crystal, symmetry, theory, result
TiNaSbO₅, "Cc, no. 9", HSE06 hybrid DFT, calculated band gap E_g 4.05 eV
rubidium sodium magnesium antimonide (RbNa₂Mg₂Sb₄), "P4/nmm, no. 129", r2SCAN meta-GGA, density 4.05 g/cm³; E_coh 2.35 eV atom⁻¹; N(E_F) 0.364 per eV per atom